| Formula | Space group | Case | Method | Remark | Result |
|---|---|---|---|---|---|
| MgAl2O4(100)/ZnGa2Se4(100) heterojunction | - | - | r²SCAN+rVV10 with HSE06 band edges | - | valence band lineup (MgAl2O4 measured from ZnGa2Se4) -2.84 eV; conduction band lineup (MgAl2O4 measured from ZnGa2Se4) 2.00 eV |
| Tl3Th2PuTe6 | C2/m | - | r²SCAN+rVV10 | - | thorium site moment 0.22 μ_B; plutonium site moment 5.40 μ_B |
| Cl8 Cs1 H2 Re1 | No. 2 | - | HSE | - | calculated direct gap Eg^dir 1.28 eV |
| YF3 | Pnma | S migration by the interstitial mechanism, orthorhombic, charge -2 | HSE | - | migration barrier within the (1 0 0) plane 1.02 eV |
| Ir3B2 | Imma | - | r²SCAN | metallic, and in good metals electrons carry most of the heat | ratio of bulk modulus to shear modulus 2.89; compressional wave velocity 5.21 km/s; shear sound velocity 2.54 km/s; mean sound velocity vm 2.85 km/s; T_Debye 373 K; κph,min 1.1 W m-1 K-1 |
| La2Au6Si3 | P-62m | - | HSE | - | calculated band gap 0.00 eV |
| Rb2AgVCl6 | P-3m1 | - | HSE | the magnetic order is undecided | net magnetization 0.00 μ_B/atom |
| In1 Sb1 Te3 | No. 160 | - | HSE | - | calculated direct gap Eg^dir 1.26 eV |
| Pd1 Pt1 S2 | No. 47 | hole transport | r²SCAN with spin–orbit coupling | The undoped crystal's own electrons and holes change the coefficient by 10 μV/K or more up to 10¹⁹ per cm³ at 300 K, up to 10²⁰ at 600 K and up to 10²⁰ at 900 K, and the second set's often at heavier doping and lower temperature too. Those values hang on the gap, and on giving electrons and holes the same relaxation time. r2SCAN usually makes a gap too narrow. HSE06 gives these bands a gap of 0.96 eV | Seebeck coefficient at 900 K and a carrier concentration of 1e+18 cm⁻³ 5 μV K⁻¹; Seebeck coefficient at 900 K and a carrier concentration of 1e+19 cm⁻³ 21 μV K⁻¹; Seebeck coefficient at 900 K and a carrier concentration of 1e+20 cm⁻³ 158 μV K⁻¹; Seebeck coefficient at 900 K and a carrier concentration of 1e+21 cm⁻³ 186 μV K⁻¹ |
| Al1 Ga1 In2 N3 Sb1 | No. 8 | - | r²SCAN | - | minimum optical phonon frequency ω_min at the Γ point (imaginary modes negative) 63.30 cm^-1 |
| Al1 Cu2 In1 Pd2 Ti2 | No. 115 | - | r²SCAN | - | principal EFG component Vzz at the Pd site 2.74 ×10²¹ V/m²; EFG asymmetry (Pd) 0.51; absolute value of eQV_zz/h at the palladium nucleus 43.7 MHz; highest ν_NQR(Pd) 12.5 MHz; principal EFG component Vzz at the Cu site 0.83 ×10²¹ V/m²; EFG asymmetry (Cu) 0.80 |
| Pb3SnTe4 | Cmmm | - | SCAN | - | calculated band gap 0.46 eV |
| Hf1 S8 Sn2 Ti1 | No. 12 | +3.6% biaxial strain parallel to (001) | PET-MAD-S 1.6 (machine-learned potential) | - | energy relative to the unstrained structure 18.59 meV per atom; average in-plane normal stress (+ tensile, − compressive) 3.435 GPa |
| Sc6As2Te3S | C2/m | - | HSE | - | calculated band gap in the presence of spin-orbit coupling 0.00 eV |
| CaRh2IrGa4 | R-3m | - | r²SCAN | - | optical reflectivity R at 450 nm 44 %; optical reflectivity R at 550 nm 53 %; optical reflectivity R at 633 nm 53 %; optical reflectivity R at 650 nm 52 % |
| Zn7Al2Sn2GeTe8 | P-4m2 | - | HSE | - | calculated band gap 0.52 eV |
| zinc-blende BP | No. 216 | biaxially strained by -3% in the (110) plane, cell otherwise fixed | r²SCAN | - | energy relative to the unstrained structure 32.71 meV per atom; average in-plane normal stress (+ tensile, − compressive) -15.73 GPa |
| La1 Nb1 O6 Sr1 Zn1(112) slab | No. 4 | - | r²SCAN | - | surface energy γ 1.15 J/m^2 |
| Cu2 In2 Pd5 | No. 123 | spin-orbit: if heavy | phonons alone in r²SCAN, at 300 K | - | resistivity due to phonon scattering at 300 K, calculated with the r2SCAN functional and any correction for spin-orbit interaction 6.64 uOhm cm; electronic mean free path ℓ at T = 300 K from r²SCAN, with any spin–orbit coupling correction included 23.8 nm |
| Cr1 P2 Rb1 S4 Se3 | No. 5 | - | r²SCAN+rVV10 | - | average electron effective mass 3.90 m0 |
| Au1 S2 Sc1 | No. 160 | - | r²SCAN | - | energy above hull (E_hull) 162 meV per atom; cohesive energy per atom 4.59 eV per atom; density ρ 6.18 g/cm³; formation energy with SOC -1.239 eV per atom |
| Ni1 O4 Pt1 Zn1 | No. 74 | - | r²SCAN+U shifted to the HSE06 gap | - | long-wavelength index of refraction 2.28; high-frequency dielectric constant ε∞ 5.18; optical constant n at 589 nm 2.37; static electronic birefringence 0.135; refractive-index anisotropy at 589 nm 0.144; direct absorption onset at α = 1 μm⁻¹ 3.16 eV |
| Ti2InC | R3m | - | r²SCAN | - | real part of the relative permittivity at 633 nm 5.9; ε2 at 633 nm 18 |
| Si1 Te2 | No. 14 | temperature: 900, bands: hse06, carriers: electrons, doping: 19 | strained cells' levels (r²SCAN, without spin-orbit coupling) | - | electron deformation potential 1.2 eV |
| O5 V2 | No. 12 | hole transport | HSE06 with spin–orbit coupling | - | Seebeck coefficient at 600 K and a carrier concentration of 1e+18 cm⁻³ 807 μV K⁻¹; Seebeck coefficient at 600 K and a carrier concentration of 1e+19 cm⁻³ 609 μV K⁻¹; Seebeck coefficient at 600 K and a carrier concentration of 1e+20 cm⁻³ 411 μV K⁻¹; Seebeck coefficient at 600 K and a carrier concentration of 1e+21 cm⁻³ 214 μV K⁻¹ |
| LaAlTa2O8 | P2/m | - | MACE-MPA-0 (machine-learned potential) | - | minimum optical phonon frequency ω_min at the Γ point (imaginary modes negative) 41.40 cm^-1 |
| O4 Sn1 W1 | No. 14 | hole transport | HSE06 with spin–orbit coupling | - | Seebeck coefficient at 600 K and a carrier concentration of 1e+18 cm⁻³ 723 μV K⁻¹; Seebeck coefficient at 600 K and a carrier concentration of 1e+19 cm⁻³ 525 μV K⁻¹; Seebeck coefficient at 600 K and a carrier concentration of 1e+20 cm⁻³ 326 μV K⁻¹; Seebeck coefficient at 600 K and a carrier concentration of 1e+21 cm⁻³ 132 μV K⁻¹ |
| Bi1 Ca4 O1 Sb1 | No. 107 | hole transport | r²SCAN with spin–orbit coupling | The undoped crystal's own electrons and holes change the coefficient by 10 μV/K or more up to 10¹⁸ per cm³ at 900 K, and the second set's often at heavier doping and lower temperature too. Those values hang on the gap, and on giving electrons and holes the same relaxation time. r2SCAN usually makes a gap too narrow. HSE06 gives these bands a gap of 1.09 eV | maximum power factor divided by relaxation time at 300 K with a Seebeck coefficient magnitude of at least 100 μV/K 4.1 ×10¹⁰ W/(m K² s) |
| Br10 Ir1 Tb6 | No. 2 | - | r²SCAN+rVV10 shifted to the HSE06 gap | 4f levels left out | calculated absorption onset relative to the band gap 0.09 eV; absorption coefficient at 589 nm from direct transitions 16 per μm; ideal solar cell efficiency for a 0.5 μm thick absorber with direct absorption only 8.5 % |
| Ag1 Ga1 Hg2 S4 | No. 121 | - | DD-RSH-CAM with spin-orbit coupling | - | calculated band gap 1.51 eV |
| SrMnPF | P4/nmm | - | GW (G0W0@r²SCAN) | - | calculated band gap 1.66 eV |
| Al1 Ga2 In1 O6 | No. 148 | - | MACE-MPA-0 (machine-learned potential) | - | minimum optical phonon frequency ω_min at the Γ point (imaginary modes negative) 102.8 cm^-1 |